{"formula": "Ca2MgRuO6", "sg": "C2/m", "case": "Sr substituting for Mg, 1 in 4", "xc": "HSE06", "density of states within about 0.4 eV of the Fermi level [states/eV per atom]": 0.031, "spin polarisation near the Fermi level [%]": 97.04, "net spin moment of the cell [μB]": 8, "largest spin moment on one atom [μB]": 1.206}
{"formula": "Sc6BC", "sg": "#10", "case": "(1,1) superlattice", "xc": "r2SCAN", "remark": "doubtful: the average over energy may be far from the value at the Fermi level itself, and can even change the other way", "density of states within about 0.4 eV of the Fermi level [states/eV per atom]": 1.083}
{"formula": "Ca5In2", "sg": "C2/c", "case": "Hg substituting for In, 1 in 8", "xc": "vdW-DF3-opt1", "density of states within about 0.4 eV of the Fermi level [states/eV per atom]": 0.738}
{"formula": "Nb4S3Se2Te3", "sg": "P3m1", "xc": "SCAN", "density of states within about 0.4 eV of the Fermi level [states/eV per atom]": 0.761}